| compound | space group | method | remark | result |
|---|---|---|---|---|
| tetragonal PdHfSiP | P4/nmm, #129 | PET-OMAD-S (machine-learned potential) | - | unit-cell volume (8 atoms) 124.0 Å³ |
| monoclinic TeO<sub>2</sub> (tellurium dioxide) | P2<sub>1</sub>/c, #14 | DFT-r2SCAN | - | unit-cell volume (12 atoms) 192.6 Å³ |
| orthorhombic ZnCdSSe | Pmm2, #25 | SevenNet-l3i5 (machine-learned potential) | - | unit-cell volume (4 atoms) 99.27 Å³ |
| monoclinic Ti<sub>6</sub>C<sub>5</sub> | C2/m, #12 | DFT (LDA) | - | unit-cell volume (Z = 2) 233.0 Å³ |
| AlBrI2 | P-1 | DFT (LDA) | - | unit-cell volume (Z = 2) 291.1 Å³ |
| 2H-silicon carbide | P6<sub>3</sub>mc, #186 | DFT-r2SCAN | - | unit-cell volume 41.36 Å³; number of formula units Z 2 |
| Lu3Zn4Si2 | P-62m | AM05 | - | unit-cell volume 155.6 Å³; number of formula units Z 1; volume per atom 17.29 Å³ |
| tetragonal GaCd<sub>2</sub>NaO<sub>4</sub> | I-42m, #121 | MACE-MPA-0 (machine-learned potential) | - | unit-cell volume 244.4 Å³; number of formula units Z 2; volume per atom 15.27 Å³ |
| Ta3Ir2In3 | P-62m | DFT-r2SCAN | - | unit-cell volume (8 atoms) 146.0 Å³; volume per atom 18.25 Å³ |
| LaCrN2 | P4/nmm | DFT-r2SCAN | - | unit-cell volume (8 atoms) 108.7 Å³; volume per atom 13.59 Å³ |
| tetragonal Sn<sub>2</sub>TiO<sub>6</sub> | P4<sub>2</sub>/mnm, #136 | DFT-r2SCAN | - | unit-cell volume 207.9 Å³; number of atoms in the cell 18; volume per atom 11.55 Å³ |
| Ag6Mo10O33 | P-1 | PBE+U | it relaxed far from the starting structure | unit-cell volume (49 atoms) 724.2 Å³; volume per atom 14.78 Å³ |
| stannite-type ZnCu<sub>2</sub>GeTe<sub>4</sub> | - | MACE-MPA-0 (machine-learned potential) | - | unit-cell volume 454.0 Å³; number of atoms in the cell 16 |
| double perovskite OsCoCa<sub>2</sub>O<sub>6</sub> | - | PBE+U | - | unit-cell volume (Z = 2) 235.6 Å³ |
| Mg2CoV2O8 | Cmce | r²SCAN+U | - | unit-cell volume 572.5 Å³; number of formula units Z 4; volume per atom 11.01 Å³ |
| monoclinic ZnHg<sub>3</sub>Te<sub>4</sub> | Pm, #6 | PET-OMAD-S+D3(BJ) (machine-learned potential) | - | unit-cell volume 252.7 Å³; number of formula units Z 1; volume per atom 31.58 Å³ |